DFT results

Crystal & Space group & Case & Theory & Remark & Result \\
\hline
θ-Al2O3 & C2/m & Hf on Al's site next to Hf on Al's site & DFT-HSE06 & the host may rearrange around Hf_Al–Hf_Al(-1) & (-/0) level relative to the valence band maximum 5.84 eV; (-/0) level's depth below the conduction band minimum 0.73 eV \\
ordered Ba$_{1.5}$Sr$_{1.5}$Mg & Immm & - & DFT-r2SCAN & - & bulk elastic modulus 13 GPa \\
4H-SiC(000-1)–Cu$_2$Sb interface & - & - & DFT-r2SCAN & - & interface energy per unit area 1.65 J m⁻² \\
Ti$_4$V$_3$Fe$_5$ & Amm2 & - & DFT-r2SCAN & - & magnetization M 0.4 Bohr magnetons per atom \\
HfNiAl & P-62m & -2.4% strain applied along the [1-100] axis & CHGNet 0.3.0 (machine-learned potential) & - & average volume per atom 16 Å^3/atom \\
BaSrPtO$_3$ & C2/m & $\mathrm{P_{O}}$ center (site 2 of 3), 1-in-18 replacement & DFT-r2SCAN & - & calculated max. energy gap near E$_F$ 0.344 eV; calculated energy of the lowest unoccupied state relative to the highest occupied state 0.344 eV \\
C$_5$H$_{11}$N$_3$S & P2$_1$/c & - & r2SCAN+rVV10 & - & electric field gradient V$_{zz}$ at S 21.6 ×10²¹ V/m²; S-site field-gradient asymmetry parameter 0.56; S quadrupolar coupling constant C$_Q$ (absolute value) 36.2 MHz; maximum sulfur nuclear quadrupole resonance (NQR) frequency 19.0 MHz \\
SrMg$_9$Cu$_3$ & C2/m & - & DFT-r2SCAN & - & bulk elastic modulus 46 GPa \\
TaW & C2/m & - & DFT-r2SCAN & - & ε″ (interband, 0.5 eV) 43; ε″ (interband, 0.75 eV) 25; ε″ (interband, 1 eV) 25; ε″ (interband, 1.25 eV) 21; ε″ (interband, 1.5 eV) 21; ε″ (interband, 2 eV) 21 \\
Mg2SnSiN4 & I-42m & at 300 K & DFT-r2SCAN & - & phonon frequency at which cumulative κ$_{lat}$ reaches 50% of the total 82 1/cm; phonon frequency at which cumulative κ$_{lat}$ reaches 90% of the total 265 1/cm \\
Ba$_2$Ca$_2$As$_2$O & I4/mmm & 600 K & r2SCAN+rVV10 & - & κ$_L$,a 2.2 W m-1 K-1; κ$_{ph}$ ∥ b 2.2 W m-1 K-1; LTC along the c-axis 1.0 W m-1 K-1 \\
Pt$_2$CuGe$_4$ & R-3m & - & DFT-r2SCAN & - & unscreened free-carrier plasma energy ħω_p 6.04 eV; minimum Drude plasma frequency over polarization directions 5.00 eV; energy of the lowest plasmon mode 17.30 eV; plasmonic figure of merit −ε′/ε″ at 633 nm 0.70; fraction of incident sunlight absorbed by an opaque specimen 31 %; T$_{vis}$ of a 10 nm film 26 % \\
hexagonal Pd$_2$Si & - & free holes & HSE06 + SOC & - & thermopower at 600 K for a doping level of 1e+18 cm⁻³ 10 μV/K; thermopower at 600 K for a doping level of 1e+19 cm⁻³ 10 μV/K; thermopower at 600 K for a doping level of 1e+20 cm⁻³ 10 μV/K; thermopower at 600 K for a doping level of 1e+21 cm⁻³ 10 μV/K \\
Tb$_3$WO$_6$(BO$_3$) & P6$_3$ & - & DFT-r2SCAN & - & Frohlich constant for electrons 4.27; polaron binding energy for electrons 300 meV; m*$_{pol}$ (electron) 8.2 m0; averaged LO-phonon energy E$_{LO}$ 66 meV \\
Sr5Si2P6 & Pbam & - & r2SCAN+rVV10 & - & electron density-of-states effective mass 0.38 m0; effective conduction band density of states (300 K) 5.8e+18 cm^-3; energy offset of the second conduction band from the first 0.21 eV; hole effective mass m$_p$* 0.62 m0; effective hole mass for density of states calculations 2.6 m0; effective density of states in the valence band at 300 K 1.1e+20 cm^-3 \\
CaHgTi$_2$O$_6$ & P4$_2$/nmc & - & G0W0 with the Wannier-Mott model (from r2SCAN) & with the binding by the Wannier-Mott model & calculated E$_g$^opt (G0W0+BSE) 3.15 eV; lowest direct exciton energy (G0W0+BSE) 3.15 eV \\